DFT results

Q: What does r²SCAN+rVV10 give for C3H3N3Cl4 (No. 5)?
A: The unit cell volume is 409.0 Å³, the number of atoms in the cell is 26 and the volume per atom is 15.73 Å³.

Task: estimate the DFT-PBE result for NaAlSbCl7 (No. 9).
Answer: unit cell volume 1375 Å³ and number of atoms in the cell 40

Task: estimate the DFT-PBEsol result for AlBr2I (P63/mmc).
Answer: unit cell volume 244.7 Å³ and number of atoms in the cell 8

Task: estimate the r²SCAN+rVV10 result for CuGaI4 (No. 82).
Answer: unit cell volume (Z = 2) 422.6 Å³

Q: What does DFT (LDA) give for ReW2O9 (No. 164)?
A: The unit cell volume (12 atoms) is 161.6 Å³ and the volume per atom is 13.47 Å³.

Task: estimate the DFT-r2SCAN result for Ag3Au (No. 47).
Answer: unit cell volume 69.28 Å³, number of atoms in the cell 4 and volume per atom 17.32 Å³

Q: What does HSE03+SOC give for Ta9Sn2Pb (No. 12)?
A: The unit cell volume (24 atoms) is 448.4 Å³ and the volume per atom is 18.69 Å³.

Task: estimate the DFT-PBEsol result for Ni3Co4Pt3 (P3m1).
Answer: unit cell volume 121.7 Å³ and number of atoms in the cell 10

Q: What does MACE-MPA-0 (machine-learned potential) give for NaLaTi2O6 (No. 25)?
A: The unit cell volume is 119.9 Å³ and the number of atoms in the cell is 10.

Q: What does DFT-r2SCAN give for RePd6Au2 (No. 12)?
A: The unit cell volume is 276.4 Å³, the number of formula units Z is 2 and the volume per atom is 15.36 Å³.

Q: What does DFT-r2SCAN give for Rb3PdAuO4 (No. 63)?
A: The unit cell volume (36 atoms) is 712.1 Å³ and the volume per atom is 19.78 Å³.

Q: What does DFT-r2SCAN give for Ta3CP (No. 186)?
A: The unit cell volume is 145.4 Å³ and the number of formula units Z is 2.

Task: estimate the BEEF-vdW result for SrCaMg4Ga2Sn2 (No. 38).
Answer: unit cell volume 520.9 Å³ and number of formula units Z 2

Task: estimate the r²SCAN+U result for Na2Cu5Si4O14 (No. 2).
Answer: unit cell volume 295.0 Å³, number of atoms in the cell 25 and volume per atom 11.80 Å³

Q: What does DFT-r2SCAN give for ordered Cd0.25Hg0.75S (No. 215)?
A: The unit cell volume is 207.9 Å³ and the number of atoms in the cell is 8.

Task: estimate the SevenNet-0 (machine-learned potential) result for TiCoSi (No. 189).
Answer: unit cell volume (Z = 3) 116.9 Å³ and volume per atom 12.98 Å³